Calculated properties

Task: estimate the PBEsol+D3(BJ) result for trigonal In4Se3S in No. 156.
Answer: unit cell volume 216.6 Å³ and number of formula units Z 1

Q: What does WC give for tetragonal lanthanum zinc indium arsenide LaZn2InAs in No. 129?
A: The unit cell volume is 214.6 Å³ and the number of atoms in the cell is 10.

Task: estimate the DFT (r2SCAN) result for tetragonal GeSb2Te4 in No. 119.
Answer: unit cell volume 445.2 Å³ and number of formula units Z 2

Task: estimate the r2SCAN+D3(BJ) result for hexagonal VSTe in No. 187.
Answer: unit cell volume 127.2 Å³ and number of formula units Z 2